PBE predicts that orthorhombic B4CrSc (Cmmm) has a cell volume of 215.0 Å³ and a number of atoms in the cell of 24.